Simulation summary

When the indium scandium oxide InScO3 (C2/m) is calculated with PBEsol, the unit cell volume (Z = 4) is 252.0 Å³.
When pyrite-type SiN2 is calculated with PET-OMAD-S (machine-learned potential), the unit cell volume (Z = 4) is 87.99 Å³ and the volume per atom is 7.332 Å³.